DFT results

ZnZr3 [#51] was studied in r2SCAN, where its L* equals 80, its a* (CIELAB colour) equals 3, its colour coordinate b* equals -1 and its C* equals 3.
AgIn3As2Te2 [P-4m2] was studied in r²SCAN+rVV10, where its L* equals 67, its a* (CIELAB colour) equals -2, its colour coordinate b* equals 3 and its C* equals 3.
Within r2SCAN, Al4Ga3AgSr2 [#115] is found to have a L* of 80, an a* (CIELAB colour) of 0.00, a colour coordinate b* of -2 and a C* of 2.
KRh2SbAs [I4mm] was studied in r2SCAN, where its L* equals 73, its a* (CIELAB colour) equals -8, its colour coordinate b* equals 2 and its C* equals 9.
Zn3IrSr [#12] was studied in r2SCAN, where its L* equals 77, its a* (CIELAB colour) equals 0.00, its colour coordinate b* equals 4 and its C* equals 4.
Within r2SCAN, AlGaPd6 [#123] is found to have a L* of 84, an a* (CIELAB colour) of -3, a colour coordinate b* of 2 and a C* of 4.
Within r²SCAN+U, Cu3BiO4 [#223] is found to have a L* of 55, an a* (CIELAB colour) of -3, a colour coordinate b* of -8 and a C* of 8.
Sn3GaIr4Y2 [#115] was studied in r2SCAN, where its L* equals 76, its a* (CIELAB colour) equals -2, its colour coordinate b* equals 4 and its C* equals 4.
Within r2SCAN, Ti2HfN3 [#71] is found to have a L* of 89, an a* (CIELAB colour) of -6, a colour coordinate b* of 47 and a C* of 48.
Within r2SCAN, Pd2NiTa [#59] is found to have a L* of 80, an a* (CIELAB colour) of 0.00, a colour coordinate b* of 1 and a C* of 1.
TaBe12 [I4/mmm] was studied in r2SCAN, where its L* equals 77, its a* (CIELAB colour) equals -2, its colour coordinate b* equals 7 and its C* equals 7.
Within r2SCAN, Zn2Pd2LaCa [#164] is found to have a L* of 80, an a* (CIELAB colour) of 3, a colour coordinate b* of 7 and a C* of 7.
Pd4YSr2Ge3 [#115] was studied in r2SCAN, where its L* equals 76, its a* (CIELAB colour) equals 1, its colour coordinate b* equals 7 and its C* equals 7.
Within r2SCAN, Bi2Ga2In7 [#12] is found to have a L* of 93, an a* (CIELAB colour) of 0.00, a colour coordinate b* of 0.00 and a C* of 0.00.
Within r2SCAN, ThIr [Cmcm] is found to have a L* of 79, an a* (CIELAB colour) of 1, a colour coordinate b* of -1 and a C* of 1.
Within r²SCAN+rVV10, Bi5Y6Se [#12] is found to have a L* of 70, an a* (CIELAB colour) of -1, a colour coordinate b* of 1 and a C* of 1.